Computed values

According to WC, Ni2B (dinickel boride) (space group C2/m) has a density of states within about 0.2 eV of the Fermi level of 0.464 states/eV per atom.